{"compound": "rutile-type F2Fe", "method": "PBE0", "remark": "in its own antiferromagnetic order", "M_tot per f.u. [μB]": 0.00}